r2SCAN+rVV10 with HSE06 band edges predicts that Sn vacancy in MgSnAsP in I212121 (remark: further charges may be stable) has a zero phonon line (electron capture at charge +1) of 1.37 eV, a relaxation energy (electron capture at charge +1) of 0.46 eV, a mean phonon energy (electron capture at charge +1) of 20 meV, a lower bound on the Huang Rhys factor (electron capture at charge +1) of 23.4, a classical barrier to nonradiative capture (electron capture at charge +1) of 0.44 eV and an emission peak if radiative (electron capture at charge +1) of 0.90 eV.

r2SCAN with HSE06 band edges predicts that a missing S atom in wurtz-kesterite Cu$_{2}$ZnSiS$_{4}$ (site 2a at 0.62 0.14 0.99) has a zero phonon line (hole capture at charge -1) of 2.02 eV, a relaxation energy (hole capture at charge -1) of 0.43 eV, an emission peak if radiative (hole capture at charge -1) of 1.59 eV and an emission width at 300 K (hole capture at charge -1) of 0.36 eV.

r2SCAN with HSE06 band edges gives Ti incorporated on the Nb sublattice in Ca$_{3}$Al$_{3}$NbSi$_{2}$O$_{14}$ in P321 (remark: further charges may be stable) a zero phonon line (electron capture at charge 0) of 3.93 eV, a relaxation energy (electron capture at charge 0) of 1.43 eV, a mean phonon energy (electron capture at charge 0) of 63 meV, a lower bound on the Huang Rhys factor (electron capture at charge 0) of 22.5, a classical barrier to nonradiative capture (electron capture at charge 0) of 1.10 eV and an emission peak if radiative (electron capture at charge 0) of 2.51 eV.

r2SCAN+rVV10 with HSE06 band edges gives C incorporated on the O sublattice in α-V$_{2}$O$_{5}$ (site 2a at 0.25 0.25 0.01) (remark: further charges may be stable) a zero phonon line (hole capture at charge +3) of 1.65 eV, a relaxation energy (hole capture at charge +3) of 0.45 eV, a mean phonon energy (hole capture at charge +3) of 74 meV, a lower bound on the Huang Rhys factor (hole capture at charge +3) of 6.1, a classical barrier to nonradiative capture (hole capture at charge +3) of 0.79 eV and an emission peak if radiative (hole capture at charge +3) of 1.20 eV.

r2SCAN+rVV10 with HSE06 band edges predicts that Zr incorporated on the La sublattice in LaSbS$_{2}$Br$_{2}$ in P2$_{1}$/c (site 4e at 0.38 0.62 0.26) has a zero phonon line (hole capture at charge 0) of 2.13 eV, a relaxation energy (hole capture at charge 0) of 0.40 eV, a mean phonon energy (hole capture at charge 0) of 25 meV, a lower bound on the Huang Rhys factor (hole capture at charge 0) of 15.8, a classical barrier to nonradiative capture (hole capture at charge 0) of 1.89 eV and an emission peak if radiative (hole capture at charge 0) of 1.73 eV.

r2SCAN with HSE06 band edges predicts that Ca on the Ti site in Ca$_{2}$Ti$_{3}$O$_{8}$ in C2/m (site 4h at 0 0.27 0.5) (remark: further charges may be stable) has a zero phonon line (electron capture at charge -1) of 3.25 eV, a relaxation energy (electron capture at charge -1) of 1.45 eV, a mean phonon energy (electron capture at charge -1) of 59 meV, a lower bound on the Huang Rhys factor (electron capture at charge -1) of 24.7, a classical barrier to nonradiative capture (electron capture at charge -1) of 0.56 eV and an emission peak if radiative (electron capture at charge -1) of 1.80 eV.

HSE06 gives interstitial O in cubic La2O3 in Ia-3 a zero phonon line (electron capture at charge +1) of 4.56 eV, a relaxation energy (electron capture at charge +1) of 1.76 eV, an emission peak if radiative (electron capture at charge +1) of 2.80 eV and an emission width at 300 K (electron capture at charge +1) of 0.93 eV.

r2SCAN+rVV10 with HSE06 band edges gives La incorporated on the Ba sublattice in Ba$_{3}$SnTeS$_{4}$ in Cmcm (site 4c at 0 0.05 0.25) a zero phonon line (hole capture at charge -1) of 1.65 eV, a relaxation energy (hole capture at charge -1) of 0.73 eV, a mean phonon energy (hole capture at charge -1) of 26 meV, a lower bound on the Huang Rhys factor (hole capture at charge -1) of 27.7, a classical barrier to nonradiative capture (hole capture at charge -1) of 0.29 eV and an emission peak if radiative (hole capture at charge -1) of 0.92 eV.

r2SCAN with HSE06 band edges gives Sb incorporated on the Sn sublattice in SrSnF$_{6}$ in Fm-3m a zero phonon line (hole capture at charge 0) of 5.56 eV, a relaxation energy (hole capture at charge 0) of 1.96 eV, a mean phonon energy (hole capture at charge 0) of 68 meV, a lower bound on the Huang Rhys factor (hole capture at charge 0) of 28.7, a classical barrier to nonradiative capture (hole capture at charge 0) of 1.65 eV and an emission peak if radiative (hole capture at charge 0) of 3.60 eV.

r2SCAN+rVV10 with HSE06 band edges predicts that a missing In atom in AgMg$_{2}$InSe$_{4}$ in I-42m (remark: further charges may be stable) has a zero phonon line (hole capture at charge -1) of 1.20 eV, a relaxation energy (hole capture at charge -1) of 0.65 eV, a mean phonon energy (hole capture at charge -1) of 5 meV, a lower bound on the Huang Rhys factor (hole capture at charge -1) of 123.4, a classical barrier to nonradiative capture (hole capture at charge -1) of 0.12 eV and an emission peak if radiative (hole capture at charge -1) of 0.55 eV.

r2SCAN with HSE06 band edges gives C incorporated on the N sublattice in Ca(N$_{3}$)$_{2}$ in Fddd (site 16g at 0.12 0.12 0.5) (remark: further charges may be stable) a zero phonon line (electron capture at charge 0) of 2.39 eV, a relaxation energy (electron capture at charge 0) of 0.91 eV, a mean phonon energy (electron capture at charge 0) of 48 meV, a lower bound on the Huang Rhys factor (electron capture at charge 0) of 18.7, a classical barrier to nonradiative capture (electron capture at charge 0) of 0.61 eV and an emission peak if radiative (electron capture at charge 0) of 1.48 eV.

r2SCAN+rVV10 with HSE06 band edges predicts that Se vacancy in 3R-MoSe2 in R3m (site 3a at 0 0 0.42) has a zero phonon line (hole capture at charge -1) of 0.86 eV, a relaxation energy (hole capture at charge -1) of 0.08 eV, a mean phonon energy (hole capture at charge -1) of 22 meV, a lower bound on the Huang Rhys factor (hole capture at charge -1) of 3.9, a classical barrier to nonradiative capture (hole capture at charge -1) of 1.77 eV and an emission peak if radiative (hole capture at charge -1) of 0.77 eV.

r2SCAN+rVV10 with HSE06 band edges predicts that a missing Te atom in sulvanite Cu$_{3}$NbTe$_{4}$ in P-43m has a zero phonon line (electron capture at charge +1) of 0.81 eV, a relaxation energy (electron capture at charge +1) of 0.29 eV, a mean phonon energy (electron capture at charge +1) of 10 meV, a lower bound on the Huang Rhys factor (electron capture at charge +1) of 30.5, a classical barrier to nonradiative capture (electron capture at charge +1) of 0.23 eV and an emission peak if radiative (electron capture at charge +1) of 0.52 eV.

r2SCAN with HSE06 band edges predicts that a missing Mg atom in CaMgSi$_{2}$O$_{6}$ in C2/c has a zero phonon line (electron capture at charge -1) of 3.41 eV, a relaxation energy (electron capture at charge -1) of 1.35 eV, a mean phonon energy (electron capture at charge -1) of 81 meV, a lower bound on the Huang Rhys factor (electron capture at charge -1) of 16.6, a classical barrier to nonradiative capture (electron capture at charge -1) of 0.78 eV and an emission peak if radiative (electron capture at charge -1) of 2.06 eV.

r2SCAN with HSE06 band edges predicts that a substitutional Ru impurity in Ge (remark: further charges may be stable) has a zero phonon line (hole capture at charge -1) of 0.53 eV, a relaxation energy (hole capture at charge -1) of 0.17 eV, a mean phonon energy (hole capture at charge -1) of 21 meV, a lower bound on the Huang Rhys factor (hole capture at charge -1) of 8.1, a classical barrier to nonradiative capture (hole capture at charge -1) of 0.19 eV and an emission peak if radiative (hole capture at charge -1) of 0.36 eV.

r2SCAN with HSE06 band edges gives Mn incorporated on the Zn sublattice in Ca$_{2}$ZnN$_{2}$ in I4/mmm (remark: further charges may be stable) a zero phonon line (electron capture at charge +1) of 1.22 eV.